Computed values

[PBEsol+DMFT] niobium metal (Nb) (Fddd, No. 70): coefficient of the T-linear term in the electronic heat capacity = 3.034 mJ/(mol K²) [measured: Nb (Im-3m): Sommerfeld coefficient 7.8 mJ/(mol K²) (normal state, critically selected value, low-temperature calorimetry)]